Simulation summary

Within r2SCAN with HSE06 band edges, interstitial Zn in ZnV2O6 [Pbcn] is found to have an unpaired electron number in the q = +2 state of 0.00 and an unpaired electron number in the q = +1 state of 1. Al vacancy in luzonite Ga3AlAs4 [P-43m] was studied in r2SCAN with HSE06 band edges, where its unpaired electron number in the q = +3 state equals 0.00, its unpaired electron number in the q = +1 state equals 0.00, its unpaired electron number in the q = -1 state equals 2, its unpaired electron number in the q = -2 state equals 1 and its unpaired electron number in the q = -3 state equals 0.00.